First-principles data

Formula  Space group  Functional  Volume of the unit cell (hexagonal axes) [Å³]  Number of atoms in the cell
NaLaSe2  R-3m  PET-OMat-S (machine-learned potential)  347.7  12